Calculated properties

Ag2BeSiTe4 (space group I-4, tetragonal), valence-band holes | r²SCAN + spin-orbit coupling | (S²σ/τ)_max at T = 300 K subject to abs(S) ≥ 100 μV/K: 4.5 ×10¹⁰ W/(m K² s) | (S²σ/τ)_max at T = 600 K subject to abs(S) ≥ 100 μV/K: 23 ×10¹⁰ W/(m K² s)
CdSn4S5 (space group R-3m, rhombohedral) | DFT (PBEsol) (remark: doubtful: differences from other cells or methods may come from unequal k-meshes, smearings or other settings) | frequency of the lowest Γ-point optical mode (negative values denote imaginary frequencies): 42.46 cm-1
Y2Mn2CoNiGe4 (space group C222) | r²SCAN+rVV10 | net magnetic moment μ: 0.8 μ_B/atom
Ti4CuGa5 (space group P4/m, tetragonal), (110) surface plane, 17.5 Å film | MS0 | work function φ: 3.6 eV